First-principles data

Ti$_{3}$TaZn intermetallic (C2/m) | r²SCAN | plasma frequency: 1.60 eV | √⟨v_F²⟩: 1.36 ×10⁵ m/s | bulk resistivity × electron mean free path: 28.9 ×10⁻¹⁶ Ω m² | ħω_p,min: 1.50 eV | ω$_{p}$,max: 1.66 eV | ρ × λ (best axis): 27.4 ×10⁻¹⁶ Ω m²
SnGeSSe$_{3}$ (P3m1) | BEEF-vdW | theoretical energy band gap: 0.00 eV
Mg$_{5}$Cu intermetallic (P$\bar{6}$2m) | r²SCAN | E$_{f}$: 0.03 eV per atom
molybdenum iron phosphide (MoFe$_{2}$P$_{12}$) (Pbcn), Ge$_{P}$, Wyckoff 8d, x = 0.17, y = 0.02, z = 0.8, optimal growth conditions for forming this defect | r2SCAN with HSE06 band edges | formation energy with the Fermi level at midgap: 0.78 eV
Ag$_{8}$Au$_{2}$Sn intermetallic (C2/m) | r²SCAN | E$_{f}$: -0.02 eV per atom
calcium rhodium hydride (Ca$_{3}$Rh$_{2}$H$_{12}$) (P$\bar{3}$m1) | r²SCAN | energy above the convex hull: 0.0 meV/atom | cohesive energy per atom: 3.24 eV per atom | ρ: 3.30 g/cm³
lanthanum magnesium rhodium germanide (LaMgRhGe$_{2}$) (I$\bar{4}$m2) | r²SCAN | EFG V$_{zz}$ (La): 1.85 ×10²¹ V/m² | EFG asymmetry parameter η at the La site: 0.00 | absolute value of the nuclear quadrupole coupling constant of lanthanum: 9.21 MHz | position of the highest-frequency peak in the lanthanum NQR spectrum: 1.97 MHz | EFG V$_{zz}$ (Mg): 0.19 ×10²¹ V/m² | EFG asymmetry parameter η at the Mg site: 0.00
Hf$_{3}$Ir$_{2}$Zn$_{3}$ intermetallic (P$\bar{6}$2m) | r²SCAN | DOS at E$_{F}$ with SOC: 0.51 per eV per atom | cohesive energy with SOC: 4.99 eV per atom